First-principles data

According to EAM (force field), Au7Al (space group I4/mmm) has a cell volume V of 271.8 Å³, a number of formula units Z of 2 and a volume per atom of 16.99 Å³.

At the PET-OMAD-S (machine-learned potential) level, Sc5Al3N8 (space group Pmmm) shows a cell volume of 163.3 Å³ and a number of formula units Z of 1.

At the MACE-MPA-0+D3(BJ) (machine-learned potential) level, tetragonal LiAuIn₂Se₄ (space group I4̄) shows a unit-cell volume (16 atoms) of 420.7 Å³ and a volume per atom of 26.30 Å³.

According to GGA-PBEsol, hexagonal PtCu (space group P6₃/mmc) has a unit-cell volume (4 atoms) of 53.69 Å³.

At the PET-MAD-S 1.6+D3(BJ) (machine-learned potential) level, rhombohedral MgHg₆Te₇ (space group R3m) shows a unit-cell volume (hexagonal axes) of 1454 Å³ and a number of formula units Z of 3.

At the r²SCAN level, IrCoNi2Al4 (space group Fmmm) shows a cell volume V of 777.2 Å³, a number of atoms in the cell of 64 and a volume per atom of 12.14 Å³.

At the GGA-PBE level, cubic Sc₃BSb (space group Pm3̄m) shows a unit cell volume of 99.55 Å³ and a number of atoms in the cell of 5.

According to r²SCAN, rhombohedral Li₄ReRhSi₂ (space group R3m) has a unit-cell volume (hexagonal axes, Z = 3) of 320.2 Å³ and a volume per atom of 13.34 Å³.

According to r2SCAN+rVV10, BaNbS4 (space group C2/c) has a cell volume of 604.3 Å³ and a number of formula units Z of 4.

According to GGA-PBEsol, Sn4ZnSe5 (space group I4/mmm) has a unit cell volume (20 atoms) of 503.1 Å³.

At the optB88-vdW level, tetragonal CaPtP (space group I4₁md) shows a unit cell volume of 237.1 Å³ and a number of atoms in the cell of 12.

According to PBE+D3(BJ), tetragonal CuScF₂Br₂ (space group P4mm) has a cell volume V (Z = 1) of 111.0 Å³.

At the GGA-PBEsol level, orthorhombic CsPbBr3 (space group Pnma) shows a unit cell volume of 733.3 Å³, a number of formula units Z of 4 and a volume per atom of 36.67 Å³.

According to HSE, monoclinic H₂Si₂CO₃ (space group C2) has a unit cell volume of 187.0 Å³ and a number of formula units Z of 2.

According to GGA-PBEsol, C11b NbSi₂ has a conventional cell volume of 86.82 Å³ and a number of atoms in the cell of 6.

At the r2SCAN+rVV10 level, tetragonal Cd₃ZnSe₄ (space group I4̄2m) shows a cell volume V (16 atoms) of 428.5 Å³.